formula & space group & functional & result \\
\hline
Heusler GaHfNi2 & - & PBEsol + spin-orbit coupling & ΔSC 0.67 meV; relative spread of the superconducting gap 44 %; superconducting London penetration depth 64 nm; ξ 61 nm; electronic heat capacity coefficient renormalised by electron-phonon coupling 12 mJ/(K² mol of formula units); DOS at EF summed over both spin channels 0.71 per eV per atom \\
cubic AlSc3O & Pm-3m, no. 221 & DFT-r2SCAN & ΔSC 0.080 meV; superconducting London penetration depth 63 nm; ξ 690 nm; electronic heat capacity coefficient renormalised by electron-phonon coupling 11 mJ/(K² mol of formula units); DOS at EF summed over both spin channels 0.64 per eV per atom; unscreened plasma frequency 3.7 eV \\
rhombohedral Pt3Ca2Si & R-3m, no. 166 & PBEsol + spin-orbit coupling & ΔSC 0.060 meV; superconducting London penetration depth 55 nm; ξ 1200 nm; electronic heat capacity coefficient renormalised by electron-phonon coupling 9.5 mJ/(K² mol of formula units); DOS at EF summed over both spin channels 0.47 per eV per atom; unscreened plasma frequency 4.3 eV \\
hexagonal Ir3VCa2 & P63/mmc, no. 194 & DFT-r2SCAN & ΔSC 0.11 meV; relative spread of the superconducting gap 120 %; superconducting London penetration depth 63 nm; ξ 500 nm; electronic heat capacity coefficient renormalised by electron-phonon coupling 13 mJ/(K² mol of formula units); DOS at EF summed over both spin channels 0.61 per eV per atom \\
tetragonal Al6AuPtLa2 & P4mm, no. 99 & PBEsol + spin-orbit coupling & ΔSC 0.023 meV; superconducting London penetration depth 63 nm; ξ 3300 nm; electronic heat capacity coefficient renormalised by electron-phonon coupling 14 mJ/(K² mol of formula units); DOS at EF summed over both spin channels 0.44 per eV per atom; unscreened plasma frequency 3.7 eV \\
hexagonal ZnTi2N & P63/mmc, no. 194 & DFT-r2SCAN & ΔSC 0.12 meV; relative spread of the superconducting gap 220 %; superconducting London penetration depth 65 nm; ξ 470 nm; electronic heat capacity coefficient renormalised by electron-phonon coupling 6.3 mJ/(K² mol of formula units); DOS at EF summed over both spin channels 0.46 per eV per atom \\